Compound & Symmetry & Case & Functional & Remark & Result \\
\hline
SrAu2F12 & P-4m2 & (001) surface, ending in F over AuF4, from the bulk band edges & HSE06 & - & surface electron affinity 7.52 eV \\
PaCr$_2$B$_6$ & Immm & - & r2SCAN & - & states at the Fermi level per eV per atom of its element (Pa 6d) 0.17; states at the Fermi level per eV per atom of its element (Pa 5f) 0.93; states at the Fermi level per eV per atom of its element (Cr 3d) 1.14; states at the Fermi level per eV per atom of its element (B 2p) 0.084 \\
BaSn$_x$Ti$_{1-x}$O$_3$ (x = 0.75)/BiInO$_3$ on BiInO$_3$(001) & - & - & a dielectric-dependent hybrid+SOC & - & hole barrier from the first layer into the second -0.960 eV; calculated first layer's gap 4.321 eV; calculated second layer's gap 3.432 eV \\
RbLiZrBr$_6$ & P-31c & - & r2SCAN+rVV10 & - & distance to the next valence band 0.00 eV \\
BiIn$_3$Te$_6$ & P2$_1$/m & - & r2SCAN+rVV10 & - & states at Fermi level with spin-orbit coupling 0.02 per eV per atom \\
(101)-oriented BaMn$_2$As$_2$ surface & I4/mmm & terminated by As over Mn, from the bulk band edges & r2SCAN & - & surface electron affinity 3.95 eV \\
Ti5Fe2GaC5 & P4/mmm & - & PBEsol & - & volume 10.5 Å³ per atom \\
K$_3$TaTe$_3$S & R3m & - & r2SCAN+rVV10 & - & distance to the next valence band 0.40 eV \\
MnCrAsO6 & P42nm & at 300 K & r2SCAN+U & - & cubic forces at classical thermal displacements percent of harmonic 12; four phonon percent of heat carrying phonons scattering 2; tunnelling percent of conductivity 1 \\
Ca$_2$BiO$_4$ & Pbam & - & r2SCAN & has imaginary modes; may be too low, without LO-TO splitting & highest phonon frequency 508 cm-1 \\
Sn3SSe2 & C2/m & - & r2SCAN & - & formation energy -0.40 eV per atom \\
BaTiRuP$_2$ & I-4m2 & - & r2SCAN & - & wavelength (dip in reflectance) 470 nm; reflectance (dip in reflectance) 35 % \\
Ti$_4$In$_3$Ga & P4/mmm & - & r2SCAN & - & electrons per atom (filled shells, Ti 3d) 2.9; band centre from the Fermi level (filled shells, Ti 3d) -1.37 eV; electrons per atom (filled shells, In 5s) 1.1; band centre from the Fermi level (filled shells, In 5s) -6.39 eV; electrons per atom (filled shells, In 5p) 2.5; band centre from the Fermi level (filled shells, In 5p) -3.24 eV \\
(110)-oriented In$_{32}$AsP$_{31}$ surface & P-43m & - & r2SCAN+rVV10 & - & surface energy 0.84 J/m² \\
Pca21 ZrO2(100) on Fm-3m KF(100) & - & - & r2SCAN+rVV10 with HSE06 band edges & - & valence offset (film less substrate) 1.62 eV; conduction offset (film less substrate) -1.28 eV \\
Ag$_2$Co$_5$ & I4/mmm & - & MACE-MPA-0 (machine-learned potential) & - & volume 13.0 Å³ per atom \\